Simulation summary

* theta-Al2O3 (space group C2/m), N on O's site next to a vacancy of Al: DFT-HSE06 (remark: N_O–v_Al(-4) may not be converged; N_O–v_Al can rearrange into a lower defect; v_Al(-3) may not be converged) binding energy (positive = bound) for Fermi level at the conduction band minimum -1.31 eV
* aluminum nitride, C(N)-Sc(Al): PBE0 (remark: C_N–Sc_Al(+4) may not be converged; C_N(+4) may not be converged) binding energy (positive = bound) for C(N)⁴⁺ + Sc(Al)⁰ → (C(N)-Sc(Al))⁴⁺ 0.68 eV